## In2Se (space group P-3m1)
optB86b-vdW results
net magnetic moment: 0.00 μB/formula unit

## Gd2Ni2Cd (space group P4/mbm, No. 127)
PBE+U results
remark: another spin order may be lower
magnetic moment: 14.63 μB per formula unit

## BaZnSn2Se6 (space group P1, No. 1)
HSEsol results
net magnetisation: 0.00 μB per formula unit

## Rb3U2PuS6 (space group C2/m, No. 12)
r2SCAN+rVV10 results
magnetic moment: 11.00 μB/formula unit

## CrGeWO6 (space group P4_2nm, No. 102)
PBE results
total spin moment: 0.00 μB per formula unit

## LiDyO2 (space group Pnma, No. 62)
r2SCAN0 results
remark: 4f moments left out
total spin moment: 0.00 μB per formula unit

## SrNi2O3 (space group Cmmm, No. 65)
LAK results
remark: doubtful
total magnetic moment per formula unit: 0.01 μB

## PtCu3Ga8 (space group P4/mmm, No. 123)
LDA results
net moment: 0.00 μB/formula unit

## cubic strontium manganite
optB88-vdW results
total magnetic moment: 0.00 μB/formula unit

## NiAs-type manganese bismuth
r2SCAN results
net magnetic moment: 3.9 μB/formula unit

## SnSiO4 (space group Cmcm)
r2SCAN results
net moment m per formula unit: 0.00 μ_B

## CuMgAlO3 (space group R3m)
r2SCAN results
net magnetic moment: 0.00 μB/formula unit

## lithium hexafluorostannate (space group P-31m, No. 162)
r2SCAN results
net magnetic moment: 0.00 μB per formula unit

## Sc2Co (space group I4/mcm, No. 140)
r2SCAN+D3 results
remark: in its own antiferromagnetic order
magnetic moment: 0.00 μB/formula unit

## NaNi2F6 (space group Pmn2_1, No. 31)
r2SCAN+U results
magnetic moment per formula unit: 3.00 μB

## KZn(SO4)Cl (space group P3, No. 143)
r2SCAN results
net moment m per formula unit: 0.00 μ_B